Calculated properties

[r2SCAN+U] UCaNa2F8 (I-4m2), neutral Na monovacancy (V_{Na}), 2a site (0, 0, 0), Na-rich conditions: ΔM_tot = -1 μB
[r2SCAN+U] FeSbO2F2 (C2/c), neutral F monovacancy (V_{F}), F-rich limit: ΔM_tot = 1 μB
[r2SCAN+U] Cr2SiO4 (Fddd), neutral Cr monovacancy (V_{Cr}), Cr-rich limit: ΔM_tot = 2 μB
[r2SCAN] chalcopyrite SnZnP2 (I-42d), neutral Sn monovacancy (V_{Sn}), Sn-rich limit (remark: ends as P on Sn's site beside a vacancy of P): ΔM_tot = 0.0 μB
[r2SCAN] ZrHfO4 (P21), neutral Hf monovacancy (V_{Hf}), Hf-rich limit: ΔM_tot = 0.0 μB
[r2SCAN] ZnCdS2 (Pmc21), neutral Cd monovacancy (V_{Cd}), Cd-rich limit: ΔM_tot = 0.0 μB
[r2SCAN+U] ZrCrF6 (I4/mmm), neutral Zr monovacancy (V_{Zr}), Zr-rich limit: ΔM_tot = 1.9 μB